DFT results

- VSnS3Se in P3m1: LDA unit cell volume (Z = 1) 116.8 Å³
- Ba3Sc2H2O5 in I4/mmm: r2SCAN+rVV10 unit cell volume (Z = 2) 395.5 Å³